Computed values

At the DFT-r2SCAN level, MnFe4 (space group No. 87) shows a zz component of the Mn electric-field-gradient tensor in its principal axis system of 0.73 ×10²¹ V/m², an asymmetry parameter η of the Mn EFG tensor of 0.00, a magnitude of e²qQ/h at the Mn site of 5.84 MHz, a highest nuclear quadrupole resonance frequency of manganese of 1.75 MHz, a zz component of the Fe electric-field-gradient tensor in its principal axis system of 1.77 ×10²¹ V/m² and an asymmetry parameter η of the Fe EFG tensor of 0.43.
At the r2SCAN, from the Fermi surface level, Ti3Re (space group No. 71) shows a mean intraband plasma frequency of 3.87 eV.